ScAlN₂ [Pmc2₁]
functional: r2SCAN meta-GGA
compliances at 0 K (S11): 5.52 1/TPa
compliances at 0 K (S22): 7.22 1/TPa
compliances at 0 K (S33): 18.3 1/TPa
compliances at 0 K (S12): -0.26 1/TPa
compliances at 0 K (S13): -4.41 1/TPa
compliances at 0 K (S23): -7.29 1/TPa

Bi₄In₂S₉ [P3̄c1]
functional: r2SCAN+rVV10
compliances at 0 K (S11 + S12): 11.4 1/TPa
compliances at 0 K (S13): -7.36 1/TPa
compliances at 0 K (S33): 20.6 1/TPa